compound	space group	case	theory	d_max from S to its first coordination shell [Å]	relative volume change [%]
TiSn3S6Se2	C2	pressurized to 1.5 GPa	r2SCAN	2.604	-3.229